Simulation summary

Crystal & Symmetry & Functional & Result \\
\hline
antiperovskite ZnNi₃N & - & r2SCAN & ratio of the second-largest to the largest principal plasma energy 1; α_sol (flat surface) 52 %; light transmittance τ_v of a layer of thickness 10 nm under daylight illumination 43 %; −Re(ε)/Im(ε) at a wavelength of 633 nm 0.00; reflectance at 633 nm 45 %; reflectance difference between polarizations at 633 nm 0 points \\
Al₃Pt₂Ge & No. 62 & r2SCAN & ratio of the second-largest to the largest principal plasma energy 0.87; α_sol (flat surface) 26 %; light transmittance τ_v of a layer of thickness 10 nm under daylight illumination 55 %; −Re(ε)/Im(ε) at a wavelength of 800 nm 2.82; reflectance at 800 nm 88 %; reflectance difference between polarizations at 800 nm 2 points \\
AlSc₃ & No. 194 & r2SCAN & ratio of the second-largest to the largest principal plasma energy 0.94; α_sol (flat surface) 46 %; light transmittance τ_v of a layer of thickness 10 nm under daylight illumination 33 %; −Re(ε)/Im(ε) at a wavelength of 633 nm 0.22; reflectance at 633 nm 56 %; reflectance difference between polarizations at 633 nm 0 points \\
SnPdMg & No. 62 & r2SCAN & ratio of the second-largest to the largest principal plasma energy 0.76; α_sol (flat surface) 40 %; light transmittance τ_v of a layer of thickness 10 nm under daylight illumination 21 %; −Re(ε)/Im(ε) at a wavelength of 633 nm 0.00; reflectance at 633 nm 56 %; reflectance difference between polarizations at 633 nm 14 points \\